Simulation summary

Formula, Symmetry, Case, Method, Remark, Enthalpy of formation [eV/atom]
tetragonal Pt2Ni2CuRu3, I4mm, -, AM05, doubtful: it includes the strain energy of another functional's geometry, 0.13
rhombohedral Cu3O2, R-3m, -, DFT (r2SCAN), -, -0.49
tetragonal CaPt2Al2, I4/mmm, -, DFT (r2SCAN), -, -1.11
La2Cr4Si3GeC2, I4mm, -, DFT (PBEsol), -, -0.48
trigonal ordered Al4.5Ga1.5N, P-3m1, -, PBEsol+SOC, -, -0.08
orthorhombic VWO4, Pmn2_1, periodic 2/2 multilayer, hybrid DFT (HSE06), doubtful: it includes the strain energy of another functional's geometry, -2.13
monoclinic Y2Mo3Ge4, P2_1/c, -, DFT (r2SCAN), -, -0.56
Ca3MgZn2N2Sb2, Pm, -, DFT (LDA), doubtful: it includes the strain energy of another functional's geometry, -0.76
Y4CBi2, I4/mmm, -, r2SCAN+rVV10, -, -0.84
orthorhombic CsAsTeO6, Imma, -, DFT (r2SCAN), -, -1.37
tetragonal Mg3Co4GaSnGe3, P4/nmm, -, DFT (r2SCAN), -, -0.16
monoclinic Ba2(O2)F2, P2_1/c, -, DFT (r2SCAN), -, -3.04
Na2AgAlP2, Ibam, -, DFT (r2SCAN), -, -0.55
hexagonal ordered Ga1.5Al0.5O3, P6_3/mcm, -, DFT (r2SCAN), -, -2.11
tetragonal Zr4MoCo, I422, -, PET-OMat-S (machine-learned potential), -, -0.05
monoclinic cupric metaphosphate, C2/c, -, r2SCAN+U, -, -2.05
In2Ga4Sn, Cmmm, -, DFT (r2SCAN), -, 0.13
rhombohedral La6TeBr8, R-3, -, r2SCAN+rVV10, -, -1.85
rhombohedral Mg2LuWO6, R3, -, mBEEF, doubtful: it includes the strain energy of another functional's geometry, -2.83
In3Ga2Sb5, C2, -, DFT (LDA), doubtful: it includes the strain energy of another functional's geometry, -0.09
hexagonal TlScS2, P6_3/mmc, -, DFT (r2SCAN), -, -1.59
YPd9Sn2, P4/mmm, -, DFT (r2SCAN), -, -0.62
monoclinic Dy2(SO3)2(SO4)·2H2O, C2/c, -, DFT (r2SCAN), -, -1.98
monoclinic TaSn2S4Se2, Cm, "isolated sheet, 1L nanosheet", MS-PBEl, doubtful: it includes the strain energy of another functional's geometry, -0.47